DFT results

Ba3Cu2 in P4/mbm by DFT-r2SCAN => barium 5d density of states at the Fermi energy per eV per barium atom 0.68, copper 3d density of states at the Fermi energy per eV per copper atom 0.033
VRh2Pt in Amm2, orthorhombic by DFT-r2SCAN => vanadium 3d density of states at the Fermi energy per eV per vanadium atom 0.67, rhodium 4d density of states at the Fermi energy per eV per rhodium atom 0.82, platinum 5d density of states at the Fermi energy per eV per platinum atom 0.56
Ti3Ru2Rh in P4/mmm by DFT-r2SCAN => titanium 3d density of states at the Fermi energy per eV per titanium atom 0.57, ruthenium 4d density of states at the Fermi energy per eV per ruthenium atom 0.22, rhodium 4d density of states at the Fermi energy per eV per rhodium atom 0.64
Mg2CuZn2 in Cmc21 by DFT-r2SCAN => copper 3d density of states at the Fermi energy per eV per copper atom 0.041, zinc 3d density of states at the Fermi energy per eV per zinc atom 0.004
Sr2NiPtN in P4/mmm, tetragonal by DFT-r2SCAN => strontium 4d density of states at the Fermi energy per eV per strontium atom 0.20, nickel 3d density of states at the Fermi energy per eV per nickel atom 0.68, platinum 5d density of states at the Fermi energy per eV per platinum atom 0.046, nitrogen 2p density of states at the Fermi energy per eV per nitrogen atom 0.41
NbCd3 in Pm-3m, cubic by DFT-r2SCAN => niobium 4d density of states at the Fermi energy per eV per niobium atom 1.30, cadmium 4d density of states at the Fermi energy per eV per cadmium atom 0.012
PdAg5Au2 in Cm, monoclinic by DFT-r2SCAN => palladium 4d density of states at the Fermi energy per eV per palladium atom 0.23, silver 4d density of states at the Fermi energy per eV per silver atom 0.040, gold 5d density of states at the Fermi energy per eV per gold atom 0.059
Bi2InS4 in Pbam, orthorhombic by DFT-r2SCAN => bismuth 6s density of states at the Fermi energy per eV per bismuth atom 0.010, bismuth 6p density of states at the Fermi energy per eV per bismuth atom 0.79, indium 5s density of states at the Fermi energy per eV per indium atom 0.19, indium 5p density of states at the Fermi energy per eV per indium atom 0.072, sulfur 3p density of states at the Fermi energy per eV per sulfur atom 0.20
Zr5Mn4Zn in P4/mmm, tetragonal by DFT-r2SCAN => zirconium 4d density of states at the Fermi energy per eV per zirconium atom 0.73, manganese 3d density of states at the Fermi energy per eV per manganese atom 0.37, zinc 3d density of states at the Fermi energy per eV per zinc atom 0.014
MgZr3Zn2 in P4/mmm, tetragonal by DFT-r2SCAN => zirconium 4d density of states at the Fermi energy per eV per zirconium atom 0.39, zinc 3d density of states at the Fermi energy per eV per zinc atom 0.005
ScAu2Al in P6_3/mmc, hexagonal by DFT-r2SCAN => scandium 3d density of states at the Fermi energy per eV per scandium atom 0.94, gold 5d density of states at the Fermi energy per eV per gold atom 0.13, aluminum 3p density of states at the Fermi energy per eV per aluminum atom 0.54
BaCuAl6 in P4/mmm, tetragonal by DFT-r2SCAN => barium 5d density of states at the Fermi energy per eV per barium atom 0.34, copper 3d density of states at the Fermi energy per eV per copper atom 0.091, aluminum 3p density of states at the Fermi energy per eV per aluminum atom 0.23
Pd in Im-3m by DFT-r2SCAN => palladium 4d density of states at the Fermi energy per eV per palladium atom 1.14
Ba2MgAu4Ga3 in P-4m2, tetragonal by DFT-r2SCAN => barium 5d density of states at the Fermi energy per eV per barium atom 0.93, gold 5d density of states at the Fermi energy per eV per gold atom 0.12, gallium 4s density of states at the Fermi energy per eV per gallium atom 0.071, gallium 4p density of states at the Fermi energy per eV per gallium atom 1.07
SrPdAl3 in Pnma, orthorhombic by DFT-r2SCAN => strontium 4d density of states at the Fermi energy per eV per strontium atom 0.39, palladium 4d density of states at the Fermi energy per eV per palladium atom 0.14, aluminum 3p density of states at the Fermi energy per eV per aluminum atom 0.32
Sc6Ge5 in Ibam, orthorhombic by DFT-r2SCAN => scandium 3d density of states at the Fermi energy per eV per scandium atom 0.61, germanium 4s density of states at the Fermi energy per eV per germanium atom 0.014, germanium 4p density of states at the Fermi energy per eV per germanium atom 0.31
Sc4SnBiN2 in P-6m2 by DFT-r2SCAN => scandium 3d density of states at the Fermi energy per eV per scandium atom 0.78, tin 5s density of states at the Fermi energy per eV per tin atom 0.018, tin 5p density of states at the Fermi energy per eV per tin atom 0.17, bismuth 6s density of states at the Fermi energy per eV per bismuth atom 0.024, bismuth 6p density of states at the Fermi energy per eV per bismuth atom 0.45, nitrogen 2p density of states at the Fermi energy per eV per nitrogen atom 0.045
Ba3ZnGa in Cmcm, orthorhombic by r2SCAN+rVV10 => barium 5d density of states at the Fermi energy per eV per barium atom 0.59, zinc 3d density of states at the Fermi energy per eV per zinc atom 0.006, gallium 4s density of states at the Fermi energy per eV per gallium atom 0.020, gallium 4p density of states at the Fermi energy per eV per gallium atom 0.70
CaPd8Al4 in I4/mmm, tetragonal by DFT-r2SCAN => calcium 3d density of states at the Fermi energy per eV per calcium atom 0.18, palladium 4d density of states at the Fermi energy per eV per palladium atom 0.19, aluminum 3p density of states at the Fermi energy per eV per aluminum atom 0.34
Ba3Au in Pnma by DFT-r2SCAN => barium 5d density of states at the Fermi energy per eV per barium atom 0.92, gold 5d density of states at the Fermi energy per eV per gold atom 0.027
Cr8N in P4_2/mnm, tetragonal by DFT-r2SCAN => chromium 3d density of states at the Fermi energy per eV per chromium atom 0.47, nitrogen 2p density of states at the Fermi energy per eV per nitrogen atom 0.066
Sc2MoRh9 in P4/mmm, tetragonal by DFT-r2SCAN => scandium 3d density of states at the Fermi energy per eV per scandium atom 0.56, molybdenum 4d density of states at the Fermi energy per eV per molybdenum atom 0.86, rhodium 4d density of states at the Fermi energy per eV per rhodium atom 0.75
Zr4CoAl in I422, tetragonal by DFT-r2SCAN => zirconium 4d density of states at the Fermi energy per eV per zirconium atom 0.97, cobalt 3d density of states at the Fermi energy per eV per cobalt atom 0.80, aluminum 3p density of states at the Fermi energy per eV per aluminum atom 0.34
Ba5ZnIn4 in P4/mmm, tetragonal by DFT-r2SCAN => barium 5d density of states at the Fermi energy per eV per barium atom 0.60, zinc 3d density of states at the Fermi energy per eV per zinc atom 0.004, indium 5s density of states at the Fermi energy per eV per indium atom 0.043, indium 5p density of states at the Fermi energy per eV per indium atom 0.93
NbCrSi in P-62m, hexagonal by DFT-r2SCAN => niobium 4d density of states at the Fermi energy per eV per niobium atom 0.61, chromium 3d density of states at the Fermi energy per eV per chromium atom 0.66, silicon 3p density of states at the Fermi energy per eV per silicon atom 0.10
Cs2RbSnSb2 in Ibam, orthorhombic by r2SCAN+rVV10 => tin 5s density of states at the Fermi energy per eV per tin atom 0.43, tin 5p density of states at the Fermi energy per eV per tin atom 0.067, antimony 5s density of states at the Fermi energy per eV per antimony atom 0.011, antimony 5p density of states at the Fermi energy per eV per antimony atom 0.60
Ni6RhPd in P4/mmm, tetragonal by DFT-r2SCAN => nickel 3d density of states at the Fermi energy per eV per nickel atom 1.09, rhodium 4d density of states at the Fermi energy per eV per rhodium atom 0.72, palladium 4d density of states at the Fermi energy per eV per palladium atom 0.53
Mg4NiPtIn2 in P-6m2, hexagonal by DFT-r2SCAN => nickel 3d density of states at the Fermi energy per eV per nickel atom 0.43, platinum 5d density of states at the Fermi energy per eV per platinum atom 0.15, indium 5s density of states at the Fermi energy per eV per indium atom 0.051, indium 5p density of states at the Fermi energy per eV per indium atom 0.62
Sc2ZrIr in Pnma, orthorhombic by DFT-r2SCAN => scandium 3d density of states at the Fermi energy per eV per scandium atom 0.93, zirconium 4d density of states at the Fermi energy per eV per zirconium atom 1.35, iridium 5d density of states at the Fermi energy per eV per iridium atom 0.27
Ru2Ir3Zn in P4/mmm by DFT-r2SCAN => ruthenium 4d density of states at the Fermi energy per eV per ruthenium atom 0.80, iridium 5d density of states at the Fermi energy per eV per iridium atom 0.61, zinc 3d density of states at the Fermi energy per eV per zinc atom 0.019
TaV2InC2 in P6_3/mmc, hexagonal by DFT-r2SCAN => tantalum 5d density of states at the Fermi energy per eV per tantalum atom 0.21, vanadium 3d density of states at the Fermi energy per eV per vanadium atom 1.16, indium 5s density of states at the Fermi energy per eV per indium atom 0.006, indium 5p density of states at the Fermi energy per eV per indium atom 0.079, carbon 2p density of states at the Fermi energy per eV per carbon atom 0.077
RbFeIrAs2 in I-4m2, tetragonal by DFT-r2SCAN => iron 3d density of states at the Fermi energy per eV per iron atom 0.19, iridium 5d density of states at the Fermi energy per eV per iridium atom 0.16, arsenic 4s density of states at the Fermi energy per eV per arsenic atom 0.005, arsenic 4p density of states at the Fermi energy per eV per arsenic atom 0.079